Calculated properties

compound	symmetry	method	remark	result
Ti₅CoPd₄	Pmm2	r2SCAN	-	unit-cell volume (Z = 1) 150.9 Å³
Sc₁₁Ni₄Al₉	Cmmm	r2SCAN	-	unit cell volume (Z = 2) 860.6 Å³
ScAgLi₂	Fm3̄m	PBEsol	doubtful	volume of the conventional unit cell (Z = 4) 268.1 Å³
RbAgH2Br4	I222	PBEsol	-	cell volume 433.5 Å³; number of atoms in the cell 16; volume per atom 27.09 Å³